First-principles data

1. NbMo₃ in P2/m: DFT-PBEsol lowest optical phonon frequency at Γ (imaginary shown as negative) 178.0 cm⁻¹, electron-phonon mass enhancement parameter λ 0.273, average distance an electron travels between collisions at 300 K 18.05 nm
2. TaW₂N₃ in P-62m: MACE-MPA-0 (machine-learned potential) lowest optical phonon frequency at Γ (imaginary shown as negative) 115.5 cm⁻¹
3. VMoC in I-4m2: DFT-r2SCAN lowest optical phonon frequency at Γ (imaginary shown as negative) 141.9 cm⁻¹
4. antifluorite Mg₂Sn in Fm-3m, on the lattice of Mg2Pb: DFT (LDA) lowest optical phonon frequency at Γ (imaginary shown as negative) 183.6 cm⁻¹
5. PbCN2 in R-3m: DFT-PBEsol lowest optical phonon frequency at Γ (imaginary shown as negative) 88.27 cm⁻¹
6. Na₂AgI₃ in P-3m1: DFT-PBEsol lowest optical phonon frequency at Γ (imaginary shown as negative) 40.23 cm⁻¹, direction-averaged optical dielectric constant 4.461, n_avg (long-wavelength limit, mean over directions) 2.112, Δn (ne − no) -0.098
7. VTaB2 in P-6m2: MACE-MPA-0 (machine-learned potential) lowest optical phonon frequency at Γ (imaginary shown as negative) 156.5 cm⁻¹
8. BeZnS₂ in P-4m2: DFT-PBE lowest optical phonon frequency at Γ (imaginary shown as negative) 145.8 cm⁻¹, direction-averaged optical dielectric constant 5.592, n_avg (long-wavelength limit, mean over directions) 2.365, Δn (ne − no) 0.027
9. PbTiO₃ in P4mm, +3% biaxial strain in the (001) plane: DFT-PBEsol lowest optical phonon frequency at Γ (imaginary shown as negative) -106.5 cm⁻¹
10. Ti₂RuAl in P4/mmm: DFT-r2SCAN lowest optical phonon frequency at Γ (imaginary shown as negative) 172.1 cm⁻¹
11. Ti₃CdN in Pm-3m: DFT-PBEsol lowest optical phonon frequency at Γ (imaginary shown as negative) 166.1 cm⁻¹, electron-phonon mass enhancement parameter λ 0.424, average distance an electron travels between collisions at 300 K 2.860 nm
12. IrRhAl₂ in P3m1: DFT-r2SCAN lowest optical phonon frequency at Γ (imaginary shown as negative) 64.45 cm⁻¹
13. antifluorite Li₂Se in Fm-3m, +1% biaxial strain in the (111) plane: DFT-PBEsol lowest optical phonon frequency at Γ (imaginary shown as negative) 275.8 cm⁻¹, mean κ_lat (T = 300 K) 9.583 W/(m K), lattice thermal conductivity perpendicular to the c axis at 300 K 9.452 W/(m K), c-axis lattice thermal conductivity at 300 K 9.845 W/(m K), orientation-averaged phonon thermal conductivity at 300 K for isotopically pure material 10.36 W/(m K)
14. Ni₃Y₂S₂ in R-3m: MACE-MPA-0 (machine-learned potential) lowest optical phonon frequency at Γ (imaginary shown as negative) -87.30 cm⁻¹
15. ScIn3N4 in Pm-3m, -3% biaxial strain in the (001) plane: MACE-MPA-0+D3(BJ) (machine-learned potential) lowest optical phonon frequency at Γ (imaginary shown as negative) 10.41 cm⁻¹
16. ZnTe in F-43m, +0.8% biaxial strain in the (001) plane: PBE+D3(BJ) lowest optical phonon frequency at Γ (imaginary shown as negative) 192.1 cm⁻¹
17. PtAgCu₂ in I-4m2: EAM (force field) lowest optical phonon frequency at Γ (imaginary shown as negative) 130.3 cm⁻¹
18. α-MoB2 in P6/mmm: DFT-PBEsol lowest optical phonon frequency at Γ (imaginary shown as negative) 294.8 cm⁻¹
19. Sr₂ZnP₂ in I4/mmm: rev-vdW-DF2 lowest optical phonon frequency at Γ (imaginary shown as negative) 47.55 cm⁻¹
20. ScIn₂N₃ in P3m1: DFT (LDA) lowest optical phonon frequency at Γ (imaginary shown as negative) 73.02 cm⁻¹
21. AlB2-type ScB₂ in P6/mmm: DFT-PBE lowest optical phonon frequency at Γ (imaginary shown as negative) 414.5 cm⁻¹
22. InTaC2 in P63mc: DFT-PBEsol lowest optical phonon frequency at Γ (imaginary shown as negative) 46.24 cm⁻¹
23. BN in P-6m2: rev-vdW-DF2 lowest optical phonon frequency at Γ (imaginary shown as negative) 50.86 cm⁻¹, c-axis lattice thermal conductivity at 300 K 5.870 W/(m K); vs experiment: BN (hexagonal, P63/mmc): thermal conductivity 3 W/(m K) (along c, approximate value)
24. IrCu in P4/mmm: DFT-PBE lowest optical phonon frequency at Γ (imaginary shown as negative) 158.9 cm⁻¹
25. InCrCN in P4/mmm: SevenNet-0 (machine-learned potential) lowest optical phonon frequency at Γ (imaginary shown as negative) -272.1 cm⁻¹
26. antifluorite K₂Se: DFT-PBEsol lowest optical phonon frequency at Γ (imaginary shown as negative) 121.7 cm⁻¹, mean κ_lat (T = 300 K) 2.865 W/(m K), orientation-averaged phonon thermal conductivity at 300 K for isotopically pure material 2.898 W/(m K)
27. ZnPt in P-6m2: DFT-r2SCAN lowest optical phonon frequency at Γ (imaginary shown as negative) 121.6 cm⁻¹, phonon-limited basal-plane resistivity at 300 K 6.802 uOhm cm, c-axis resistivity due to electron-phonon scattering at 300 K 4.528 uOhm cm, electron-phonon mass enhancement parameter λ 0.330, average distance an electron travels between collisions at 300 K 15.13 nm
28. RhPtCu₂ in P4/mmm: DFT-PBEsol lowest optical phonon frequency at Γ (imaginary shown as negative) 126.7 cm⁻¹
29. 3R-CuAlO₂, +1% biaxial strain in the (0001) plane, other dimensions held: PET-OMAD-S (machine-learned potential) lowest optical phonon frequency at Γ (imaginary shown as negative) 144.7 cm⁻¹
30. anatase (TiO₂): DFT-PBEsol lowest optical phonon frequency at Γ (imaginary shown as negative) 134.7 cm⁻¹
31. ordered ZnS₀.₅Se₀.₅ in P3m1: Stillinger-Weber (force field) lowest optical phonon frequency at Γ (imaginary shown as negative) 97.81 cm⁻¹
32. Hf₂VCN₂ in P3m1: PET-OMat-S (machine-learned potential) lowest optical phonon frequency at Γ (imaginary shown as negative) 95.26 cm⁻¹